Computed values

According to r²SCAN, Sr2Cu3O4Cl2 (I4/mmm, No. 139) has a convex hull distance ΔE_hull of 23 meV per atom, a cohesive energy of the solid of 4.43 eV atom⁻¹ and a crystallographic density Dx of 4.40 g/cm³.

According to HSE06, the Zr_Lu defect in orthorhombic lutetium molybdate (remark: further charges may be stable) has an E(+1/0) - E_VBM of 4.94 eV and an E_CBM - E(+1/0) of 0.54 eV.

At the r²SCAN level, Th3Co2Tl2 (Cmmm, No. 65) shows a crystallographic density Dx of 12.12 g/cm³, an energy relative to competing phases of -3 meV per atom, a cohesive energy of the solid of 4.71 eV atom⁻¹ and a DOS(EF) of 0.75 per eV per atom.

At the r2SCAN+rVV10 level, Sr5Sn2As6 (Pbam, No. 55) (at 300 K) shows a median vg of heat-carrying phonons along the κ_max direction of 1.4 km s⁻¹ and a median heat-carrier lifetime in the most thermally conductive direction of 7.4 ps.

According to r2SCAN+U, BiMn2OsO8 (Cmmm, No. 65) has an absolute value of the nuclear quadrupole coupling constant of manganese of 15.7 MHz and a highest NQR transition frequency for Mn of 4.71 MHz.

At the r2SCAN+rVV10 level, amorphous Se66Sb20Ge14 (remark: a learned potential made the glass; its conductivities tend to be high) shows a k_min(300 K) in the Cahill-Pohl model of 0.26 W m⁻¹ K⁻¹, a high-temperature minimum thermal conductivity (Cahill model) of 0.26 W m⁻¹ K⁻¹, a P-wave velocity VP of 2.18 km s⁻¹ and a transverse sound velocity of 1.19 km s⁻¹.

At the r²SCAN level, Sr5Rh2Zn5 (C2/m) shows a C46 of 3.4 GPa.

At the r²SCAN level, YScMg6 (P-6m2, No. 187) shows a C11 of 71.4 GPa, a C12 of 39.1 GPa, a C13 of 20.0 GPa, a C33 of 93.3 GPa and a C44 of 21.0 GPa.

According to r2SCAN+D3(BJ), C18H4Cl4As4S4 (P-1) (+1.5% uniaxial strain along [001]) has a strain energy of 0.415 meV per atom and a uniaxial normal stress (compression negative) of 0.535 GPa.

According to r²SCAN, WC-type niobium(III) nitride (P-6m2, No. 187) (at 600 K) has a size of cubic forces relative to harmonic forces in per cent for classical thermal motion of 12, a percent of heat-carrying phonon scattering due to four-phonon processes of 4 and a coherences' conductivity κC as a percentage of total lattice thermal conductivity of 0.00.

According to r²SCAN, SrCaZnS3 (C2/c, No. 15) has an orientationally averaged effective hole mass (harmonic average) of 0.554 mₑ.

At the PET-MAD-S 1.6+D3(BJ) (machine-learned potential) level, Sr2SiGeF2 (Cm) shows a cell volume per atom of 20.1 Å^3/atom.